DFT results

Lu3Ni7B2 in P63/mmc was studied in r²SCAN, where its plasma frequency equals 2.94 eV, its rms Fermi velocity equals 2.96 ×10⁵ m/s, its resistivity times mean free path equals 18.3 ×10⁻¹⁶ Ω m², its lowest plasma frequency equals 2.42 eV, its highest plasma frequency equals 3.78 eV and its resistivity times mean free path along best axis equals 12.4 ×10⁻¹⁶ Ω m². Within r²SCAN, La2In3Sn3 in Pmmm is found to have a plasma frequency of 5.79 eV, a rms Fermi velocity of 8.59 ×10⁵ m/s, a resistivity times mean free path of 13.4 ×10⁻¹⁶ Ω m², a lowest plasma frequency of 5.70 eV, a highest plasma frequency of 5.91 eV and a resistivity times mean free path along best axis of 12.9 ×10⁻¹⁶ Ω m². Within r²SCAN, Ca4Au3Sn in R-3m is found to have a plasma frequency of 4.48 eV, a rms Fermi velocity of 7.41 ×10⁵ m/s, a resistivity times mean free path of 19.9 ×10⁻¹⁶ Ω m², a lowest plasma frequency of 4.44 eV, a highest plasma frequency of 4.57 eV and a resistivity times mean free path along best axis of 19.5 ×10⁻¹⁶ Ω m². Within r²SCAN, Cu11Ga3 in Amm2 is found to have a plasma frequency of 7.15 eV, a rms Fermi velocity of 8.62 ×10⁵ m/s, a resistivity times mean free path of 8.89 ×10⁻¹⁶ Ω m², a lowest plasma frequency of 5.89 eV, a highest plasma frequency of 8.33 eV and a resistivity times mean free path along best axis of 6.97 ×10⁻¹⁶ Ω m². Within r²SCAN, LaPd4Ge in Cmmm is found to have a plasma frequency of 3.93 eV, a rms Fermi velocity of 4.67 ×10⁵ m/s, a resistivity times mean free path of 16.1 ×10⁻¹⁶ Ω m², a lowest plasma frequency of 3.13 eV, a highest plasma frequency of 4.29 eV and a resistivity times mean free path along best axis of 13.0 ×10⁻¹⁶ Ω m². Within r²SCAN, LaAl2 in Imma is found to have a plasma frequency of 2.79 eV, a rms Fermi velocity of 3.17 ×10⁵ m/s, a resistivity times mean free path of 22.8 ×10⁻¹⁶ Ω m², a lowest plasma frequency of 2.59 eV, a highest plasma frequency of 3.00 eV and a resistivity times mean free path along best axis of 22.0 ×10⁻¹⁶ Ω m². YPd4ZnAl2 in R-3m was studied in r²SCAN, where its plasma frequency equals 5.43 eV, its rms Fermi velocity equals 6.89 ×10⁵ m/s, its resistivity times mean free path equals 12.4 ×10⁻¹⁶ Ω m², its lowest plasma frequency equals 4.38 eV, its highest plasma frequency equals 5.88 eV and its resistivity times mean free path along best axis equals 10.4 ×10⁻¹⁶ Ω m². Zr7Rh3 in P63mc was studied in r²SCAN, where its plasma frequency equals 1.74 eV, its rms Fermi velocity equals 1.56 ×10⁵ m/s, its resistivity times mean free path equals 28.1 ×10⁻¹⁶ Ω m², its lowest plasma frequency equals 1.48 eV, its highest plasma frequency equals 1.85 eV and its resistivity times mean free path along best axis equals 26.4 ×10⁻¹⁶ Ω m². Within r²SCAN, Fe3PtAs8 in P2/m is found to have a plasma frequency of 2.40 eV, a rms Fermi velocity of 4.50 ×10⁵ m/s, a resistivity times mean free path of 40.5 ×10⁻¹⁶ Ω m², a lowest plasma frequency of 1.31 eV, a highest plasma frequency of 3.65 eV and a resistivity times mean free path along best axis of 18.5 ×10⁻¹⁶ Ω m². YScMg4Zn2 in P-4m2 was studied in r²SCAN, where its plasma frequency equals 4.59 eV, its rms Fermi velocity equals 6.29 ×10⁵ m/s, its resistivity times mean free path equals 15.2 ×10⁻¹⁶ Ω m², its lowest plasma frequency equals 4.57 eV, its highest plasma frequency equals 4.61 eV and its resistivity times mean free path along best axis equals 15.2 ×10⁻¹⁶ Ω m². Within r²SCAN, MgZnGa in Amm2 is found to have a plasma frequency of 6.65 eV, a rms Fermi velocity of 9.60 ×10⁵ m/s, a resistivity times mean free path of 11.4 ×10⁻¹⁶ Ω m², a lowest plasma frequency of 6.23 eV, a highest plasma frequency of 7.34 eV and a resistivity times mean free path along best axis of 9.85 ×10⁻¹⁶ Ω m². Within r²SCAN, SrAg6Si2 in P4/mmm is found to have a plasma frequency of 5.32 eV, a rms Fermi velocity of 8.75 ×10⁵ m/s, a resistivity times mean free path of 15.7 ×10⁻¹⁶ Ω m², a lowest plasma frequency of 5.15 eV, a highest plasma frequency of 5.40 eV and a resistivity times mean free path along best axis of 15.1 ×10⁻¹⁶ Ω m². Within r²SCAN, Fe3NiRh2 in Cmmm is found to have a plasma frequency of 5.03 eV, a rms Fermi velocity of 3.85 ×10⁵ m/s, a resistivity times mean free path of 10.6 ×10⁻¹⁶ Ω m², a lowest plasma frequency of 4.76 eV, a highest plasma frequency of 5.33 eV and a resistivity times mean free path along best axis of 9.50 ×10⁻¹⁶ Ω m². Within r²SCAN, MoRh6In in P4/mmm is found to have a plasma frequency of 4.60 eV, a rms Fermi velocity of 4.22 ×10⁵ m/s, a resistivity times mean free path of 10.6 ×10⁻¹⁶ Ω m², a lowest plasma frequency of 3.62 eV, a highest plasma frequency of 5.02 eV and a resistivity times mean free path along best axis of 8.82 ×10⁻¹⁶ Ω m². Within r²SCAN, Ra2AgO3 in Immm is found to have a plasma frequency of 2.51 eV, a rms Fermi velocity of 6.65 ×10⁵ m/s, a resistivity times mean free path of 51.9 ×10⁻¹⁶ Ω m², a lowest plasma frequency of 0.12 eV, a highest plasma frequency of 4.33 eV and a resistivity times mean free path along best axis of 17.4 ×10⁻¹⁶ Ω m². Within r²SCAN, La3PdC in C2/m is found to have a plasma frequency of 1.92 eV, a rms Fermi velocity of 2.15 ×10⁵ m/s, a resistivity times mean free path of 31.1 ×10⁻¹⁶ Ω m², a lowest plasma frequency of 1.74 eV, a highest plasma frequency of 2.08 eV and a resistivity times mean free path along best axis of 26.5 ×10⁻¹⁶ Ω m². Within r²SCAN, AgGaAl in P3m1 is found to have a plasma frequency of 7.58 eV, a rms Fermi velocity of 12.0 ×10⁵ m/s, a resistivity times mean free path of 10.8 ×10⁻¹⁶ Ω m², a lowest plasma frequency of 5.65 eV, a highest plasma frequency of 8.39 eV and a resistivity times mean free path along best axis of 9.10 ×10⁻¹⁶ Ω m². Within r2SCAN+rVV10, Ba2Pt4SnBi3 in P-4m2 is found to have a plasma frequency of 3.95 eV, a rms Fermi velocity of 5.20 ×10⁵ m/s, a resistivity times mean free path of 17.6 ×10⁻¹⁶ Ω m², a lowest plasma frequency of 2.30 eV, a highest plasma frequency of 4.56 eV and a resistivity times mean free path along best axis of 13.8 ×10⁻¹⁶ Ω m². Within r²SCAN, Ba3InGe in Fmmm is found to have a plasma frequency of 2.17 eV, a rms Fermi velocity of 3.59 ×10⁵ m/s, a resistivity times mean free path of 41.3 ×10⁻¹⁶ Ω m², a lowest plasma frequency of 1.63 eV, a highest plasma frequency of 2.96 eV and a resistivity times mean free path along best axis of 25.8 ×10⁻¹⁶ Ω m². Within r²SCAN, V5Zn2Ga2 in C2/m is found to have a plasma frequency of 2.07 eV, a rms Fermi velocity of 1.92 ×10⁵ m/s, a resistivity times mean free path of 24.3 ×10⁻¹⁶ Ω m², a lowest plasma frequency of 1.34 eV, a highest plasma frequency of 2.74 eV and a resistivity times mean free path along best axis of 14.7 ×10⁻¹⁶ Ω m². Co5Ni6Pt in Cmmm was studied in r²SCAN, where its plasma frequency equals 5.82 eV, its rms Fermi velocity equals 4.59 ×10⁵ m/s, its resistivity times mean free path equals 9.24 ×10⁻¹⁶ Ω m², its lowest plasma frequency equals 5.70 eV, its highest plasma frequency equals 5.89 eV and its resistivity times mean free path along best axis equals 8.95 ×10⁻¹⁶ Ω m². Within r2SCAN+U, CoIn2TeO8 in Cmmm is found to have a plasma frequency of 1.51 eV, a rms Fermi velocity of 2.27 ×10⁵ m/s, a resistivity times mean free path of 54.5 ×10⁻¹⁶ Ω m², a lowest plasma frequency of 1.05 eV, a highest plasma frequency of 2.01 eV and a resistivity times mean free path along best axis of 39.1 ×10⁻¹⁶ Ω m². Within r²SCAN, LaZn4Si3 in P4/mmm is found to have a plasma frequency of 4.36 eV, a rms Fermi velocity of 8.05 ×10⁵ m/s, a resistivity times mean free path of 22.1 ×10⁻¹⁶ Ω m², a lowest plasma frequency of 2.65 eV, a highest plasma frequency of 4.99 eV and a resistivity times mean free path along best axis of 17.5 ×10⁻¹⁶ Ω m². CaAcZn2 in Fm-3m was studied in r²SCAN, where its plasma frequency equals 4.76 eV, its rms Fermi velocity equals 6.16 ×10⁵ m/s and its resistivity times mean free path equals 14.2 ×10⁻¹⁶ Ω m². LaScGa4 in P6/mmm was studied in r²SCAN, where its plasma frequency equals 4.14 eV, its rms Fermi velocity equals 4.88 ×10⁵ m/s, its resistivity times mean free path equals 15.1 ×10⁻¹⁶ Ω m², its lowest plasma frequency equals 3.84 eV, its highest plasma frequency equals 4.28 eV and its resistivity times mean free path along best axis equals 15.0 ×10⁻¹⁶ Ω m². ScIr2Zn in P4/mmm was studied in r²SCAN, where its plasma frequency equals 5.20 eV, its rms Fermi velocity equals 5.31 ×10⁵ m/s, its resistivity times mean free path equals 10.1 ×10⁻¹⁶ Ω m², its lowest plasma frequency equals 4.31 eV, its highest plasma frequency equals 5.59 eV and its resistivity times mean free path along best axis equals 8.96 ×10⁻¹⁶ Ω m². Within r²SCAN, CaLa3Mg4 in Pmmm is found to have a plasma frequency of 2.36 eV, a rms Fermi velocity of 2.77 ×10⁵ m/s, a resistivity times mean free path of 26.2 ×10⁻¹⁶ Ω m², a lowest plasma frequency of 1.95 eV, a highest plasma frequency of 2.66 eV and a resistivity times mean free path along best axis of 23.1 ×10⁻¹⁶ Ω m². Within r²SCAN, Mg8In3Ga2 in Cmmm is found to have a plasma frequency of 3.82 eV, a rms Fermi velocity of 6.87 ×10⁵ m/s, a resistivity times mean free path of 24.7 ×10⁻¹⁶ Ω m², a lowest plasma frequency of 3.57 eV, a highest plasma frequency of 4.01 eV and a resistivity times mean free path along best axis of 21.0 ×10⁻¹⁶ Ω m². Within r²SCAN, TiCuAu in I4mm is found to have a plasma frequency of 2.58 eV, a rms Fermi velocity of 3.29 ×10⁵ m/s, a resistivity times mean free path of 25.0 ×10⁻¹⁶ Ω m², a lowest plasma frequency of 1.68 eV, a highest plasma frequency of 2.93 eV and a resistivity times mean free path along best axis of 19.1 ×10⁻¹⁶ Ω m². VMnCAs in P-3m1 was studied in r²SCAN, where its plasma frequency equals 2.35 eV, its rms Fermi velocity equals 2.68 ×10⁵ m/s, its resistivity times mean free path equals 25.9 ×10⁻¹⁶ Ω m², its lowest plasma frequency equals 2.26 eV, its highest plasma frequency equals 2.51 eV and its resistivity times mean free path along best axis equals 23.5 ×10⁻¹⁶ Ω m². Within r²SCAN, Hf3TiN4 in Pm-3m is found to have a plasma frequency of 7.35 eV, a rms Fermi velocity of 7.95 ×10⁵ m/s and a resistivity times mean free path of 7.55 ×10⁻¹⁶ Ω m². Within r²SCAN, K2Cu3CdF12 in R-3m is found to have a plasma frequency of 1.27 eV, a rms Fermi velocity of 1.86 ×10⁵ m/s, a resistivity times mean free path of 73.8 ×10⁻¹⁶ Ω m², a lowest plasma frequency of 0.05 eV, a highest plasma frequency of 1.56 eV and a resistivity times mean free path along best axis of 49.3 ×10⁻¹⁶ Ω m².